With the study of doping limits (r²SCAN, against HSE06's band edges), we obtain for CaIr2O4 [#227] a p-type doping limit above the VBM of -0.31 eV and an n-type doping limit below the conduction band minimum of 2.63 eV. Calculations on ordered Ge0.5Si0.5 [#151] with the study of doping limits (r²SCAN, against HSE06's band edges) yield a p-type doping limit above the VBM of -0.44 eV, an n-type doping limit below the conduction band minimum of -0.70 eV and a max(n-type doping limit below CBM, p-type doping limit above VBM) of -0.44 eV. With the study of doping limits (r²SCAN+rVV10, against HSE06's band edges), we obtain for Ag2SnTe2Se [#36] a p-type doping limit above the VBM of -0.06 eV.